DFT results

formula; symmetry; case; measured; theory; result
tetragonal Cu₂BaAs₂; No. 129; in the unit cell of BaCu₂Sb₂; -; HSE; mean density of states in a window of roughly ±0.2 eV centred on EF 0.366 states/eV per atom
monoclinic Sc₂BaGe₃O₁₀; No. 11; -; -; r²SCAN; "occupation n_4p per Ge atom 1.0; normalized first moment of the occupied Ge 4p projected density of states about the VBM -3.74 eV; occupation n_2p per O atom 5.1; normalized first moment of the occupied O 2p projected density of states about the VBM -2.02 eV"
monoclinic Tb₆Cs₂N₂Te₇; No. 12; -; -; r²SCAN+rVV10; volume per atom 32.6 Å3/atom
fcc Cu(110) covered by tetragonal TiGa₃(101), coincidence cell 4; -; -; -; r²SCAN+rVV10; "ideal work of separation (W_sep) 3.27 J/m^2; shortest interfacial contact distance 2.31 Å; ΔΦ (TiGa₃ relative to Cu) -0.0737 eV"
tetragonal CuNi₉Cr₂; No. 123; -; -; r²SCAN; "saturation magnetic polarisation Js 0.29 T; DOS spin polarization at EF -42 %"
tetragonal IrRh₃La₂As₄; No. 115; -; -; r²SCAN; "Rh–As nearest-neighbor distance 2.45 Å; Ir–As nearest-neighbor distance 2.55 Å; La–As nearest-neighbor distance 3.25 Å"
tetragonal GaIn₄Zn₃Ba₂; No. 115; -; -; r²SCAN; "volume-normalized absorption cross section of a small nanosphere in water (400–700 nm) 15 μm²/μm³; volume-normalized absorption cross section of a small nanosphere in water (700–1350 nm) 6.5 μm²/μm³"
tetragonal ZnTi₄; No. 139; -; -; optB86b-vdW; mean density of states in a window of roughly ±0.2 eV centred on EF 1.331 states/eV per atom
triclinic Tl₄Si₂Te₅Se; No. 2; -; -; r²SCAN+rVV10; volume per atom 31.8 Å3/atom
cubic triiron silicide; No. 225; -; C11 232 GPa (single crystal, 293 K, ultrasonic), C12 156 GPa (single crystal, 293 K, ultrasonic), C44 135.55 GPa (DO3); r²SCAN; "elastic tensor component C11 185 GPa; elastic tensor component C12 169 GPa; elastic tensor component C44 129 GPa"
NpH3; P63/mmc; -; NpH3 (P-3c1): density 9.64 g/cm³ (298 K); r²SCAN; volumetric mass density 9.66 g/cm³
GaAlBAs3; C2221; -; -; optB88-vdW; calculated VBM–CBM gap 1.15 eV
orthorhombic Pt₃Ni₃Mo₂; No. 71; -; -; r²SCAN; "occupation n_4d per Mo atom 5.2; Mo 4d-band center vs. EF (occupied states) -3.12 eV; occupation n_3d per Ni atom 8.8; Ni 3d-band center vs. EF (occupied states) -1.87 eV; occupation n_5d per Pt atom 8.9; Pt 5d-band center vs. EF (occupied states) -3.88 eV"
Li2Ca8O9; P-3m1; -; -; r²SCAN; "volumetric mass density 3.24 g/cm³; decomposition energy ΔEd (compound minus competing phases) 5 meV atom⁻¹; cohesive energy 5.41 eV atom⁻¹"
orthorhombic PdCs₂Sb₂; No. 63; -; -; r²SCAN+rVV10; volume per atom 37.0 Å3/atom
orthorhombic Zn₅Ba₂Ge; No. 63; -; -; r²SCAN; "L* (CIELAB colour) 81; color coordinate a* 4; CIE b* 9; chroma (C*ab) 9"